Task: estimate the r2SCAN meta-GGA result for V3Cr2Al in P4/mmm.
Answer: E above hull 103 meV/atom, cohesive energy Ec 4.18 eV per atom, electronic DOS g(EF) 0.68 per eV per atom, bare linear specific-heat coefficient γb 9.60 mJ/(mol K²) and mass per unit volume 5.84 g cm⁻³

Q: What does r2SCAN meta-GGA give for La4Y3In4 in Immm?
A: The E above hull is 79 meV/atom, the cohesive energy Ec is 3.89 eV per atom, the electronic DOS g(EF) is 0.78 per eV per atom, the bare linear specific-heat coefficient γb is 20.4 mJ/(mol K²) and the mass per unit volume is 6.17 g cm⁻³.

Task: estimate the r²SCAN+rVV10 result for ZrInSb in P4/nmm.
Answer: E above hull 68 meV/atom, cohesive energy Ec 4.31 eV per atom, electronic DOS g(EF) 0.41 per eV per atom, bare linear specific-heat coefficient γb 2.91 mJ/(mol K²), mass per unit volume 7.43 g cm⁻³ and ΔEf with SOC -0.504 eV per atom

Task: estimate the PBEsol+DMFT result for NbTe2 in Cm.
Answer: Sommerfeld constant 8.613 mJ/(mol K²)
As measured, NbTe2 (C2/m) has a Sommerfeld coefficient of 3 mJ/(mol K²).

Q: What does DFT (PBEsol) give for RbSrCO3F in P-6m2?
A: The absolute entropy at 298.15 K is 192.71 J/(mol K).

Task: estimate the r2SCAN meta-GGA result for HfZr3Co8 in R3m.
Answer: E above hull 35 meV/atom, cohesive energy Ec 5.33 eV per atom, electronic DOS g(EF) 0.56 per eV per atom, bare linear specific-heat coefficient γb 15.8 mJ/(mol K²), mass per unit volume 9.21 g cm⁻³ and ΔEf with SOC -0.232 eV per atom

Task: estimate the r2SCAN meta-GGA result for V2Mn4GeSi in P4/mmm.
Answer: E above hull 30 meV/atom, cohesive energy Ec 4.15 eV per atom, electronic DOS g(EF) 0.33 per eV per atom, bare linear specific-heat coefficient γb 6.32 mJ/(mol K²) and mass per unit volume 6.51 g cm⁻³

Q: What does a learned potential, harmonic, at constant volume, without any electrons' part, on a structure that the potential relaxed and DFT didn't give for Ca4MnO5 in I4/m?
A: The constant-volume heat capacity CV at 298 K (MLIP, harmonic approximation) is 208 J/(mol K).

Q: What does r2SCAN meta-GGA give for amorphous W68Si32 (remark: a learned potential made the glass)?
A: The electronic DOS g(EF) is 0.53 per eV per atom and the unrenormalized Sommerfeld coefficient γ is 1.4 ×10⁻⁴ k_B/K per atom.

Q: What does r2SCAN meta-GGA give for LuZn2 in Imma?
A: The E above hull is 0.0 meV/atom, the cohesive energy Ec is 2.84 eV per atom, the electronic DOS g(EF) is 0.44 per eV per atom, the bare linear specific-heat coefficient γb is 3.09 mJ/(mol K²) and the mass per unit volume is 9.15 g cm⁻³.

Task: estimate the r2SCAN meta-GGA result for Ca2Cu3AuAl4 in P-4m2.
Answer: E above hull 97 meV/atom, cohesive energy Ec 3.73 eV per atom, electronic DOS g(EF) 0.43 per eV per atom, bare linear specific-heat coefficient γb 10.2 mJ/(mol K²), mass per unit volume 5.22 g cm⁻³ and ΔEf with SOC -0.378 eV per atom

Q: What does r2SCAN meta-GGA give for Rh17Ge22 in I-42d?
A: The E above hull is 14 meV/atom, the cohesive energy Ec is 5.03 eV per atom, the electronic DOS g(EF) is 0.39 per eV per atom, the bare linear specific-heat coefficient γb is 36.3 mJ/(mol K²) and the mass per unit volume is 8.92 g cm⁻³.

Task: estimate the r2SCAN meta-GGA result for SrNiUS4 in P2_1/m.
Answer: E above hull 87 meV/atom, cohesive energy Ec 4.95 eV per atom, electronic DOS g(EF) 0.56 per eV per atom, bare linear specific-heat coefficient γb 9.17 mJ/(mol K²), mass per unit volume 5.75 g cm⁻³ and ΔEf with SOC -1.560 eV per atom

Task: estimate the r2SCAN meta-GGA result for Cu2TlGaSe4 in I-4.
Answer: directionally averaged linear coefficient of thermal expansion (CTE) at 300 K 9.375 ppm/°C, thermodynamic Grüneisen parameter γth at 300 K 1.026, constant-pressure heat capacity at 300 K 192.80 J/(mol K) and absolute entropy at 298.15 K 318.24 J/(mol K)

Q: What does r2SCAN meta-GGA give for Cu2GaAl in Pmmn?
A: The E above hull is 70 meV/atom, the cohesive energy Ec is 3.67 eV per atom, the electronic DOS g(EF) is 0.16 per eV per atom, the bare linear specific-heat coefficient γb is 1.52 mJ/(mol K²) and the mass per unit volume is 7.10 g cm⁻³.

Q: What does r2SCAN meta-GGA give for Sc3Mg3Pt2 in P-62m?
A: The E above hull is 25 meV/atom, the cohesive energy Ec is 4.30 eV per atom, the electronic DOS g(EF) is 0.64 per eV per atom, the bare linear specific-heat coefficient γb is 12.08 mJ/(mol K²), the mass per unit volume is 6.08 g cm⁻³ and the ΔEf with SOC is -0.715 eV per atom.